We ran PBE on germanium and found that its unit cell volume is 191.7 Å³, its number of atoms in the cell is 8 and its volume per atom is 23.97 Å³. When Au1 V8 (No. 139) is calculated with MACE-MPA-0 (machine-learned potential), the volume of the conventional unit cell is 248.6 Å³ and the number of atoms in the cell is 18.